DFT results

formula & method & remark & result \\
\hline
ScPd$_{3}$(100)/CaZrO$_{3}$(010) Schottky contact & r2SCAN+rVV10 with HSE06 band edges & this method failed a lab check: a barrier's change between two metals on one substrate & E$_{c}$ − E$_{F}$ at the interface 1.73 eV; E$_{F}$ − E$_{v}$ at the interface 3.90 eV \\
P-3m1 Sb2Te(0001) on Pnma Sb2S3(100) & r2SCAN+rVV10 with HSE06 band edges & this method failed a lab check: a barrier's change between two metals on one substrate & E$_{c}$ − E$_{F}$ at the interface 0.68 eV; E$_{F}$ − E$_{v}$ at the interface 1.11 eV \\
V$_{2}$AlC(10$\bar{1}$0)/tetragonal GeO$_{2}$(100) Schottky contact & r2SCAN+rVV10 with HSE06 band edges & this method failed a lab check: a barrier's change between two metals on one substrate & E$_{c}$ − E$_{F}$ at the interface -0.0632 eV; E$_{F}$ − E$_{v}$ at the interface 3.81 eV \\
film of VSb$_{2}$ on AlGaN$_{2}$(0001) & r2SCAN with HSE06 band edges & this method failed its lab check & E$_{c}$ − E$_{F}$ at the interface 1.07 eV; E$_{F}$ − E$_{v}$ at the interface 3.11 eV \\
Os(0001)/1L α-In$_{2}$Se$_{3}$ (octahedral In down) contact & r2SCAN+rVV10 with HSE06 band edges & the sheet didn't stay whole; this method failed a lab check: a barrier's change between two contacts, against spectra & E$_{c}$ − E$_{F}$ at the interface -0.170 eV; E$_{F}$ − E$_{v}$ at the interface 1.71 eV \\
K(110) on YF3(111) (β-YF3 structure) & r2SCAN+rVV10 with HSE06 band edges & - & E$_{c}$ − E$_{F}$ at the interface 2.42 eV \\
film of Ag on O-terminated diamond(001) & r2SCAN with HSE06 band edges & this method failed its lab check & E$_{c}$ − E$_{F}$ at the interface 2.34 eV; E$_{F}$ − E$_{v}$ at the interface 2.96 eV \\
LaZn(100)/ZnIn$_{2}$Te$_{4}$(100) Schottky contact & r2SCAN+rVV10 with HSE06 band edges & this method failed a lab check: a barrier's change between two metals on one substrate & E$_{c}$ − E$_{F}$ at the interface 0.444 eV; E$_{F}$ − E$_{v}$ at the interface 1.00 eV \\
V(110)/t-HfO$_{2}$(100) Schottky contact & r2SCAN+rVV10 with HSE06 band edges & this method failed a lab check: a barrier's change between two metals on one substrate & E$_{c}$ − E$_{F}$ at the interface 1.18 eV; E$_{F}$ − E$_{v}$ at the interface 5.13 eV \\
CuTe on AlGaN2(10-10) & r2SCAN with HSE06 band edges & this method failed its lab check & E$_{c}$ − E$_{F}$ at the interface 2.18 eV; E$_{F}$ − E$_{v}$ at the interface 2.01 eV \\
Ta(100)/Ba$_{3}$GeO(010) Schottky contact & r2SCAN+rVV10 with HSE06 band edges & this method failed a lab check: a barrier's change between two metals on one substrate & E$_{c}$ − E$_{F}$ at the interface 0.488 eV; E$_{F}$ − E$_{v}$ at the interface 0.0924 eV \\
film of Zr$_{2}$Ag on ZnO(10$\bar{1}$0) & r2SCAN with HSE06 band edges & this method failed its lab check & E$_{c}$ − E$_{F}$ at the interface -0.35 eV; E$_{F}$ − E$_{v}$ at the interface 2.85 eV \\
Cmcm YGe3(010) on Pnma Sb2Se3(100) & r2SCAN+rVV10 with HSE06 band edges & this method failed a lab check: a barrier's change between two metals on one substrate & E$_{c}$ − E$_{F}$ at the interface 0.74 eV; E$_{F}$ − E$_{v}$ at the interface 0.60 eV \\
TiAl(101) on YF3(001) (β-YF3 structure) & r2SCAN+rVV10 with HSE06 band edges & - & E$_{c}$ − E$_{F}$ at the interface 3.34 eV \\
RuO$_{2}$(100)/hexagonal MoS$_{2}$(0001) Schottky contact & r2SCAN+rVV10 with HSE06 band edges & this method failed a lab check: a barrier's change between two metals on one substrate & E$_{c}$ − E$_{F}$ at the interface 1.20 eV; E$_{F}$ − E$_{v}$ at the interface 0.25 eV \\
hexagonal La(0001)/PbF$_{2}$(111) Schottky contact & r2SCAN+rVV10 with HSE06 band edges & this method failed a lab check: a barrier's change between two metals on one substrate & E$_{c}$ − E$_{F}$ at the interface 1.69 eV; E$_{F}$ − E$_{v}$ at the interface 3.73 eV \\
film of LaSi on Ga$_{2}$AsP(001) & r2SCAN with HSE06 band edges & this method failed a lab check: a barrier's change between two contacts on one III–V crystal; this method failed a lab check: a barrier's change between two nitrides or other such compounds on Si or Ge & E$_{c}$ − E$_{F}$ at the interface 0.80 eV; E$_{F}$ − E$_{v}$ at the interface 1.00 eV \\
film of TiNi$_{2}$Ga on 6H-SiC(0001) & r2SCAN with HSE06 band edges & this method failed its lab check & E$_{c}$ − E$_{F}$ at the interface 0.68 eV; E$_{F}$ − E$_{v}$ at the interface 2.23 eV \\
CaAg on Ge(111) & r2SCAN with HSE06 band edges & this method failed its lab check & E$_{c}$ − E$_{F}$ at the interface 0.50 eV; E$_{F}$ − E$_{v}$ at the interface 0.15 eV \\
film of Cr$_{3}$Si on ZnS(110) & r2SCAN with HSE06 band edges & this method failed a lab check: a barrier's change between two contacts on one III–V crystal; this method failed a lab check: a barrier's change between two nitrides or other such compounds on Si or Ge & E$_{c}$ − E$_{F}$ at the interface 1.55 eV; E$_{F}$ − E$_{v}$ at the interface 1.80 eV \\
film of CoSi$_{2}$ on ZnS(001) & r2SCAN with HSE06 band edges & this method failed a lab check: a barrier's change between two contacts on one III–V crystal; this method failed a lab check: a barrier's change between two nitrides or other such compounds on Si or Ge & E$_{c}$ − E$_{F}$ at the interface 1.76 eV; E$_{F}$ − E$_{v}$ at the interface 1.60 eV \\
Ca on InP(110) & r2SCAN with HSE06 band edges & this method failed a lab check: a barrier's change between two contacts on one III–V crystal; this method failed a lab check: a barrier's change between two nitrides or other such compounds on Si or Ge & E$_{c}$ − E$_{F}$ at the interface 0.271 eV; E$_{F}$ − E$_{v}$ at the interface 1.07 eV \\
film of Ni$_{3}$Ge on Ge(111) & r2SCAN with HSE06 band edges & - & E$_{c}$ − E$_{F}$ at the interface 0.72 eV; E$_{F}$ − E$_{v}$ at the interface -0.07 eV \\
P63/mmc Mg(0001) on I-42d CuGaTe2(103) & r2SCAN+rVV10 with HSE06 band edges & this method failed a lab check: a barrier's change between two metals on one substrate & E$_{c}$ − E$_{F}$ at the interface 0.77 eV; E$_{F}$ − E$_{v}$ at the interface 0.43 eV \\